Calculated properties

| Compound | Symmetry | Theory | Result |
|---|---|---|---|
| LuCd4O(BO3)3 | No. 8 | AM05 | unit cell volume (Z = 2) 422.6 Å³; volume per atom 11.74 Å³ |
| MgSnO2 | No. 40 | MACE-MPA-0 (machine-learned potential) | unit cell volume (Z = 8) 505.3 Å³; volume per atom 15.79 Å³ |
| Rb2YScS4 | P2/m | r2SCANh | unit cell volume 206.6 Å³; number of formula units Z 1 |
| Ca2YVO6 | P21/c | DFT-r2SCAN | unit cell volume 245.2 Å³; number of atoms in the cell 20; volume per atom 12.26 Å³ |
| InGaN2 | R3m | GFN1-xTB (tight binding) | unit cell volume (hexagonal axes, 12 atoms) 179.3 Å³ |
| SnSi7 | No. 6 | MACE-MPA-0 (machine-learned potential) | unit cell volume 353.4 Å³; number of atoms in the cell 16; volume per atom 22.09 Å³ |
| WS3 (tungsten trisulfide) | No. 191 | GFN1-xTB (tight binding) | unit cell volume (12 atoms) 331.6 Å³ |
| SiGe11 | C222 | SevenNet-0 (machine-learned potential) | unit cell volume (24 atoms) 560.7 Å³ |
| MoMgZn2 | No. 123 | PET-OMat-S (machine-learned potential) | unit cell volume 64.03 Å³; number of atoms in the cell 4 |
| BaCu3NbO5 | Pc | DFT-r2SCAN | unit cell volume 587.6 Å³; number of formula units Z 4; volume per atom 14.69 Å³ |
| CsNaS | No. 129 | vdW-DF3-opt2 | unit cell volume (Z = 2) 176.6 Å³ |
| monoclinic hafnia | No. 14 | DFT-PBE | unit cell volume (12 atoms) 140.0 Å³ |
| TaNb7N8 | No. 187 | HSE12s | unit cell volume 166.1 Å³; number of formula units Z 1 |
| V2Rh6Ir | C2/m | DFT-r2SCAN | unit cell volume (18 atoms) 245.2 Å³; volume per atom 13.62 Å³ |
| B2NP | No. 156 | DFT (LDA) | unit cell volume 34.07 Å³; number of formula units Z 1 |
| CoPd3 | No. 123 | MEAM (force field) | unit cell volume 55.19 Å³; number of formula units Z 1; volume per atom 13.80 Å³ |
| BiAlSiO5 | P-1 | DFT-PBE | unit cell volume (Z = 2) 184.5 Å³ |
| NbW2Rh3Al6 | No. 65 | DFT-PBEsol | unit cell volume (Z = 2) 344.9 Å³ |
| Cs2AgAuTiS4 | C222 | HISS+SOC | unit cell volume (Z = 2) 502.6 Å³ |
| Ba4Ca5 | No. 139 | DFT-r2SCAN | unit cell volume (18 atoms) 941.6 Å³ |
| K2MgGeTe4 | No. 121 | TM | unit cell volume (16 atoms) 509.9 Å³ |
| LaPdIn2Si | No. 44 | PET-OMat-S (machine-learned potential) | unit cell volume (Z = 2) 225.7 Å³; volume per atom 22.57 Å³ |
| In2BN3 | No. 186 | PET-OMat-S (machine-learned potential) | unit cell volume (12 atoms) 152.4 Å³ |
| MnCrAlB2 | No. 12 | DFT-r2SCAN | unit cell volume (Z = 4) 181.3 Å³ |
| Ba2Au3AlSn4 | No. 115 | DFT-r2SCAN | unit cell volume 262.2 Å³; number of atoms in the cell 10 |
| Ba4AgAu3As2P2 | Imm2 | PET-OMat-S (machine-learned potential) | unit cell volume (Z = 2) 659.0 Å³ |
| Mn2Fe3Al4 | No. 164 | DFT-PBEsol | unit cell volume (9 atoms) 106.6 Å³ |
| CdZn2S2Se | No. 44 | SevenNet-0 (machine-learned potential) | unit cell volume 278.4 Å³; number of atoms in the cell 12 |
| cubic PbHfO3 | Pm-3m | DFT-PBEsol | unit cell volume 70.22 Å³; number of atoms in the cell 5 |
| ScPb2AsO6 | No. 44 | DFT-PBE | unit cell volume 253.4 Å³; number of formula units Z 2; volume per atom 12.67 Å³ |
| Heusler Ru2TiSn | No. 225 | DFT-r2SCAN | unit cell volume 244.5 Å³; number of formula units Z 4 |
| Y6Al2N | No. 225 | LAK | unit cell volume 912.8 Å³; number of formula units Z 4; volume per atom 25.36 Å³ |